{"compound": "Y3In2BN6", "space_group": "P4mm", "method": "r2SCAN", "volume of the conventional unit cell [Å³]": 159.4, "number of atoms in the cell": 12}
{"compound": "In6Al2Te7S", "space_group": "Amm2", "method": "PBE", "volume of the conventional unit cell (32 atoms) [Å³]": 1010}